Simulation summary

When Sc₂Rh₅CuB₂ (P4/mbm) is calculated with r²SCAN, the partial DOS of Sc 3d states at EF per eV and Sc atom is 0.36, the partial DOS of Rh 4d states at EF per eV and Rh atom is 0.56, the partial DOS of Cu 3d states at EF per eV and Cu atom is 0.29 and the partial DOS of B 2p states at EF per eV and B atom is 0.23.
When a freestanding sheet of Pb₂GeBr₆ (P3̄1m) (4 monolayers) is calculated with r2SCAN+rVV10, the cleavage energy is 0.16 J m⁻².
We ran r²SCAN on Ca₃Y₂Sb₃O₁₄ (C2/m) and found that its net spin moment with SOC is 1.00 μB per formula unit.
When Y₂PdSe (Cmcm) is calculated with r²SCAN, the EFG Vzz (Se) is 2.50 ×10²¹ V/m² and the ηQ(Se) is 0.10.
When Mg3(BO3)F3 (P63/m) is calculated with r²SCAN, the √⟨u_c²⟩ of F at 298 K is 0.082 Å and the root-mean-square displacement of fluorine perpendicular to the c axis at 298 K is 0.086 Å.
We ran r²SCAN on CaMgCoSnS₄ (P3m1) and found that its calculated energy band gap is 0.00 eV.
When Bi₂WO₆ (Cmc2₁) is calculated with r²SCAN, the m*h,b is 1.8 m0, the m*h,∥c is 2.3 m0 and the effective hole mass parallel to a is 20 m0.
When orthorhombic CaNb₂O₄(010) covered by cubic Li₂O(111) is calculated with r2SCAN+rVV10, the work of separation W_sep is 1.82 J m⁻², the minimum distance across the interface d_min is 1.86 Å and the interfacial dipole shift is -0.715 eV.
When Ti2MoNi (Fm-3m) is calculated with r²SCAN, the DOS within ~0.2 eV of EF is 0.489 states/eV per atom, the Fermi velocity averaged over the Fermi surface is 3.490 10⁵ m/s, the arithmetic mean of the Voigt and Reuss shear moduli is 82.43 GPa, the VRH Young's modulus is 214.2 GPa, the elastic tensor component C11 is 312.9 GPa and the elastic tensor component C12 is 110.3 GPa.
When Ta₅Nb₄Au (P4/mmm) is calculated with r²SCAN, the optical absorption per unit volume of a small spherical particle in water between 400 and 700 nm is 16 μm²/μm³ and the optical absorption per unit volume of a small spherical particle in water between 700 and 1350 nm is 3.6 μm²/μm³.
We ran r²SCAN on LaY₁₂In₃ (P4/mmm) and found that its density of states at the Fermi energy is 0.88 per eV per atom.
When KFeVS3 (P21/m) is calculated with r²SCAN, the Fe–S nearest-neighbor distance is 2.19 Å, the V–S nearest-neighbor distance is 2.46 Å and the K–S nearest-neighbor distance is 3.11 Å.
We ran r2SCAN+rVV10 with HSE06 band edges on 1L-ZnPS₃/1L-In2Se3-oct and found that its CBO (ZnPS₃ relative to In₂Se₃-oct) is 2.033 eV.
We ran r2SCAN+rVV10 on Ca5SnSe6 (C2/m) and found that its relative change in cell parameter a (%) for a relative volume change of 1% is 0.33, its percent change in lattice parameter b per 1% change in volume is 0.34 and its percent c-axis strain at 1% volumetric strain is 0.33.
We ran r2SCAN+rVV10 on Ni(001) on PbWO4(001) (scheelite structure) (remark: this method failed a lab check: a work of adhesion's change between two substrates) and found that its work of separation W_sep is 1.36 J m⁻², its effective work of adhesion min(W_sep, 2γ_metal) is 1.36 J m⁻² and its equilibrium contact angle is 122 °.
We ran r2SCAN+rVV10 shifted to the HSE06 gap on KPt₂Se₃ (R3̄m) and found that its long-wavelength limit of the optical refractive index n∞ is 3.03, its high-frequency relative permittivity is 9.16, its refractive index at 589 nm is 3.91, its long-wavelength refractive-index anisotropy is 0.659, its Δn at 589 nm is 1.762 and its photon energy at which the direct absorption coefficient reaches 1 μm⁻¹ is 1.61 eV.
When Zr₃RuAl₃Sn₂ (P6̄2m) is calculated with r2SCAN+rVV10, the DOS within ~0.2 eV of EF is 0.551 states/eV per atom.
When Cr3Cu (Cmmm) is calculated with RPA@r2SCAN, the heat of formation is 0.14 eV/atom.
When TaFeRh₂ (P4/mmm) is calculated with r²SCAN, the partial DOS of Ta 5d states at EF per eV and Ta atom is 0.29, the partial DOS of Fe 3d states at EF per eV and Fe atom is 0.65 and the partial DOS of Rh 4d states at EF per eV and Rh atom is 0.23.
We ran r2SCAN+U on InPuSn2Br8 (P-1) and found that its average Bader volume of In is 32.1 Å3, its average Bader volume of Pu is 21.9 Å3, its average Bader volume of Sn is 26.4 Å3 and its average Bader volume of Br is 40.8 Å3.
We ran r²SCAN on La₂CoIr₃Ge₄ (P4̄m2) (remark: metallic, and in good metals electrons carry most of the heat) and found that its bulk modulus divided by modulus of rigidity is 3.85, its compressional wave velocity is 4.28 km/s, its transverse elastic wave velocity vt is 1.88 km/s, its average acoustic velocity is 2.12 km/s, its Debye temperature TD is 239 K and its κ_min is 0.64 W/m·K.
When LaFeNi₃Cu (P6̄m2) is calculated with r²SCAN, the magnetic moment at the La site is -0.11 Bohr magnetons, the magnetic moment at the Fe site is 2.94 Bohr magnetons and the magnetic moment at the Ni site is 0.46 Bohr magnetons.
When RbSnF₃ (Pmmn) is calculated with r2SCAN+rVV10, the ΔE_hull is 17 meV per atom, the cohesive energy (E_coh) is 4.12 eV/atom, the mass per unit volume is 4.19 g cm⁻³ and the formation energy per atom including spin-orbit coupling is -2.723 eV/atom.
When Ce(SO4)(OH) (P21/c) is calculated with r2SCAN+U, the occupation n_3p per S atom is 1.2, the mean energy of the filled sulfur 3p states measured from the valence band edge is -8.47 eV, the occupation n_2p per O atom is 4.8 and the mean energy of the filled oxygen 2p states measured from the valence band edge is -4.95 eV.